Simulation summary

| crystal | theory | remark | result |
|---|---|---|---|
| tin disulfide (0001) (P-3m1) with an aluminum phosphate (0001) (P3121) overlayer | r2SCAN+rVV10 | - | work of separation 0.35 J/m²; shortest distance across 2.53 Å; interface dipole 0.98 eV |
| Bi2MoO6 (100) (Pca21) with a gallium nitride (11-20) (P63mc) overlayer | r2SCAN+rVV10 | - | work of separation 1.95 J/m²; shortest distance across 1.87 Å; interface dipole -0.641 eV |
| VFeSb (110) (F-43m) with an osmium (0001) (P63/mmc) overlayer | r2SCAN+rVV10 | this method failed a lab check: work of separation | work of separation 4.57 J/m² |
| ytterbium disilicide (11-20) (P6/mmm) with an erbium (0001) (P63/mmc) overlayer | r2SCAN+rVV10 | - | work of separation 2.41 J/m²; shortest distance across 2.78 Å |
| ruthenium (0001) (P63/mmc) with a ThGe (100) (Fm-3m) overlayer, lattice match 3 | r2SCAN+rVV10 | - | work of separation 3.54 J/m²; shortest distance across 2.47 Å; contact potential -1.21 eV |
| Fm-3m K2Se(111) on R-3c Al2O3(0001) | r2SCAN+rVV10 | - | work of separation 1.15 J/m²; shortest distance across 2.46 Å; interface dipole -2.08 eV |
| gallium arsenide (110) (F-43m) with a silver oxide (110) (Pn-3m) overlayer | r2SCAN+rVV10 | - | work of separation 1.54 J/m²; shortest distance across 1.85 Å; interface dipole -0.50 eV |
| hafnium disilicide (021) (Cmcm) with a tin (110) (I41/amd) overlayer | r2SCAN+rVV10 | - | work of separation 1.44 J/m²; shortest distance across 2.56 Å; contact potential -0.333 eV |
| Ir(111) on In2O3(0001) (corundum structure) | r2SCAN+rVV10 | this method failed a lab check: a work of adhesion's change between two substrates | work of separation 1.23 J/m²; work of adhesion (at most twice the metal's surface energy) 1.23 J/m²; contact angle 125 degrees |
| aluminum niobate (110) (C2/m) with an In4Sn3O12 (100) (P-1) overlayer | r2SCAN+rVV10 | - | work of separation 1.40 J/m²; shortest distance across 1.87 Å; interface dipole -0.498 eV |
| CuAu3 (110) (Pm-3m) with a cobalt distannide (100) (I4/mcm) overlayer | r2SCAN+rVV10 | - | work of separation 2.35 J/m²; shortest distance across 2.61 Å; contact potential -0.516 eV |
| SrCuAs (10-10) (P63/mmc) with a lead selenide (100) (Fm-3m) overlayer | r2SCAN+rVV10 | - | work of separation 0.86 J/m²; shortest distance across 2.36 Å |
| gallium nitride (10-10) (P63mc) with a ZrNi3 (10-10) (P63/mmc) overlayer | r2SCAN+rVV10 | this method failed a lab check: work of separation | work of separation 3.13 J/m² |
| F-43m BeS(110) on F-43m ZnS(110) | r2SCAN+rVV10 | - | work of separation 0.187 J/m²; shortest distance across 3.32 Å; interface dipole -0.0833 eV |
| ruthenium (10-10) (P63/mmc) with a SrSn (010) (Cmcm) overlayer, lattice match 4 | r2SCAN+rVV10 | - | work of separation 2.05 J/m²; shortest distance across 2.60 Å; contact potential -2.74 eV |
| arsenic telluride (100) (C2/m) with a germanium (100) (Fd-3m) overlayer | r2SCAN+rVV10 | - | work of separation 0.778 J/m²; shortest distance across 2.34 Å; interface dipole 0.263 eV |
| Ba2BiSbO6 (11-20) (R-3) with a silicon carbide (110) (F-43m) overlayer, lattice match 2 | r2SCAN+rVV10 | - | work of separation 2.02 J/m²; shortest distance across 1.64 Å; interface dipole 0.977 eV |
| palladium (111) coating on polar orthorhombic hafnia-structured zirconia (100) | r2SCAN+rVV10 | this method failed a lab check: a work of adhesion's change between two substrates | work of separation 1.34 J/m²; work of adhesion (at most twice the metal's surface energy) 1.34 J/m²; contact angle 107 degrees |
| AlGa3N4 (010) (Cm) [wurtzite (11-20)] with a silicon ditelluride (0001) (P-3m1) overlayer | r2SCAN+rVV10 | this method failed a lab check: work of separation | work of separation 0.34 J/m² |
| LaZn5 (11-21) (P6/mmm) with a rhodium silicide (110) (P213) overlayer | r2SCAN+rVV10 | - | work of separation 2.47 J/m²; shortest distance across 2.32 Å; contact potential 1.38 eV |
| gallium (010) coating on molybdenum disilicide (110) | r2SCAN+rVV10 | - | work of separation 2.30 J/m²; work of adhesion (at most twice the metal's surface energy) 2.30 J/m²; spacing 2.21 Å |
| R-3c GaF3(10-14) on R-3 BaSnF6(01-12) | r2SCAN+rVV10 | - | work of separation 1.13 J/m²; shortest distance across 1.89 Å; interface dipole 2.13 eV |
| RbDyS2 (10-11) (R-3m) with a zinc sulfide (110) (F-43m) overlayer | r2SCAN+rVV10 | - | work of separation 0.40 J/m²; shortest distance across 2.29 Å; interface dipole 2.04 eV |
| indium monoselenide (0001) (R3m) with a palladium (111) (Fm-3m) overlayer | r2SCAN+rVV10 | this method failed a lab check: work of separation | work of separation 1.09 J/m² |
| P42/mnm RuO2(101) on Fm-3m PbF2(110) | r2SCAN+rVV10 | this method failed a lab check: work of separation | work of separation 0.778 J/m² |
| Pm-3m ZrRu(110) on Pnnm CrB4(001) | r2SCAN+rVV10 | - | work of separation 4.96 J/m²; shortest distance across 2.24 Å; contact potential -0.576 eV |
| Sr4P2O (110) (I4/mmm) with a trinickel phosphide (110) (I-4) overlayer | r2SCAN+rVV10 | this method failed a lab check: work of separation | work of separation 1.17 J/m² |
| lanthanum copper oxyselenide (100) (P4/nmm) with a calcium selenide (100) (Fm-3m) overlayer | r2SCAN+rVV10 | - | work of separation 0.811 J/m²; shortest distance across 2.46 Å; interface dipole 0.719 eV |
| niobium nitride (100) (Fm-3m) with a lithium (100) (Im-3m) overlayer | r2SCAN+rVV10 | - | work of separation 1.61 J/m²; shortest distance across 1.94 Å; contact potential 0.157 eV |
| magnesium titanate (01-12) (R-3) with a niobium pentoxide (100) (C2/c) overlayer | r2SCAN+rVV10 | - | work of separation 2.52 J/m²; shortest distance across 1.91 Å; interface dipole 1.62 eV |
| R-3m Bi(0001) on P4/mmm TiAl(110) | r2SCAN+rVV10 | - | work of separation 1.26 J/m²; shortest distance across 2.84 Å; contact potential 0.0768 eV |
| barium hydride chloride (001) (P4/nmm) with a zinc gallium telluride (100) (I-4) overlayer | r2SCAN+rVV10 | - | work of separation 0.17 J/m²; shortest distance across 3.38 Å; interface dipole -0.11 eV |